Compound & Space group & Functional & Result \\
\hline
HfKCs$_2$OF$_5$ & I4mm, No. 107 & r²SCAN & m$_n$* parallel to the (001) plane 0.53 m_0; electron effective mass m$_e$* along the c direction 0.43 m_0 \\
TiYRbS$_4$ & P2$_1$/m, No. 11 & r2SCAN+rVV10 & electron mass parallel to the b-axis 1.1 m_0; electron m* at 6° relative to the a–b plane normal 5.6 m_0; effective mass m$_n$* for electrons 6° away from the a axis 6.4 m_0 \\
C$_{22}$H$_{22}$CoN$_4$O$_6$ & P$\bar{1}$, No. 2 & r2SCAN+rVV10 & effective mass of electrons at an angle of 3° to [101] 2.9 m_0; effective mass of electrons at an angle of 19° to [10$\bar{1}$] 31 m_0 \\
GaCs$_3$As$_2$ & P2$_1$/c, No. 14 & r2SCAN+rVV10 & electron mass parallel to the b-axis 0.26 m_0; electron m* at 6° relative to the a–b plane normal 0.27 m_0; effective mass m$_n$* for electrons 6° away from the a axis 0.43 m_0 \\
Cs3BaSr2Cl9 & P-3m1 & r2SCAN+rVV10 & m$_n$* parallel to the (001) plane 0.48 m_0; electron effective mass m$_e$* along the c direction 0.45 m_0 \\
NpSc$_2$PdO$_8$ & Cmmm, No. 65 & r²SCAN & electron effective mass m$_e$* along the c direction 0.88 m_0; electron effective mass along the a axis 1.7 m_0; electron mass parallel to the b-axis 2.1 m_0 \\
Ca3V2O8 & C2/m & r²SCAN & electron mass in a direction 9° away from the perpendicular to the b–c plane 2.0 m_0; effective electron mass at 9° to the c direction 2.7 m_0; electron mass parallel to the b-axis 3.0 m_0 \\
C$_6$H$_6$O$_3$ & P$\bar{1}$, No. 2 & r2SCAN+rVV10 & electron mass in a direction 21° away from the perpendicular to the b–c plane 1.6 m_0; effective electron mass along a direction 17° from [010] 5.6 m_0; electron m* at 8° relative to the a–b plane normal 22 m_0 \\
Cs$_2$Pu$_3$O$_{14}$Te$_2$ & P$\bar{1}$, No. 2 & r²SCAN & effective mass m$_n$* for electrons 6° away from the a axis 12 m_0; effective mass of electrons at an angle of 19° to [111] 50 m_0 \\
C$_8$H$_4$O$_8$Pb$_2$ & P$\bar{1}$, No. 2 & r2SCAN+rVV10 & effective mass of electrons at an angle of 14° to [11$\bar{1}$] 1.4 m_0; effective mass of electrons at an angle of 21° to [101] 2.3 m_0; effective mass of electrons at an angle of 20° to [1$\bar{1}$$\bar{1}$] 5.3 m_0 \\
C11H23FeN2SSi2 & P-1 & r2SCAN+rVV10 & effective mass of electrons at an angle of 4° to [110] 37 m_0 \\
Rb$_2$TeO$_3$ & P$\bar{3}$, No. 147 & r²SCAN & m$_n$* parallel to the (001) plane 1.0 m_0; electron effective mass m$_e$* along the c direction 2.0 m_0 \\
CeSrP$_2$ & R$\bar{3}$m, No. 166 & r2SCAN+rVV10 & m$_n$* parallel to the (001) plane 33 m_0; electron effective mass m$_e$* along the c direction 18 m_0 \\
AuCsTe$_3$ & C2/c, No. 15 & r2SCAN+rVV10 & effective mass of electrons at an angle of 5° to [101] 0.27 m_0; electron mass parallel to the b-axis 0.84 m_0; effective mass of electrons at an angle of 2° to [10$\bar{1}$] 1.4 m_0 \\
GaCa$_2$NaCl$_6$ & R3, No. 146 & r2SCAN+rVV10 & m$_n$* parallel to the (001) plane 1.2 m_0; electron effective mass m$_e$* along the c direction 0.94 m_0 \\
C10H10HgI2N4 & P-1 & r2SCAN+rVV10 & effective mass of electrons at an angle of 3° to [011] 2.3 m_0; electron mass in a direction 6° away from the perpendicular to the b–c plane 5.6 m_0 \\
RbGdMgTe3 & Cmcm & r2SCAN+rVV10 & electron effective mass m$_e$* along the c direction 14 m_0; electron effective mass along the a axis 24 m_0 \\
BiY$_2$SbO$_8$ & Cmmm, No. 65 & r²SCAN & electron effective mass along the a axis 0.29 m_0; electron effective mass m$_e$* along the c direction 0.31 m_0; electron mass parallel to the b-axis 0.52 m_0 \\
GaIBr & P1 & r2SCAN+rVV10 & effective mass of electrons in the [011] direction 0.28 m_0; electron mass in a direction 4° away from the perpendicular to the b–c plane 0.45 m_0; effective mass of electrons at an angle of 5° to [01$\bar{1}$] 0.69 m_0 \\
ThPbTl$_2$Se$_4$ & P2/m, No. 10 & r2SCAN+rVV10 & effective mass of electrons at an angle of 3° to [101] 0.25 m_0; electron mass parallel to the b-axis 0.27 m_0; effective mass of electrons at an angle of 7° to [10$\bar{1}$] 1.1 m_0 \\
Li2SrOs2O7 & I4/mmm & r²SCAN & m$_n$* parallel to the (001) plane 0.57 m_0 \\
CeCsS$_2$ & R$\bar{3}$m, No. 166 & r2SCAN+rVV10 & m$_n$* parallel to the (001) plane 0.75 m_0; electron effective mass m$_e$* along the c direction 0.71 m_0 \\
LiCsSeCl$_6$ & P312, No. 149 & r2SCAN+rVV10 & m$_n$* parallel to the (001) plane 10 m_0; electron effective mass m$_e$* along the c direction 6.2 m_0 \\
AgFeC$_2$O$_6$ & R$\bar{3}$, No. 148 & r2SCAN+U & m$_n$* parallel to the (001) plane 7.5 m_0 \\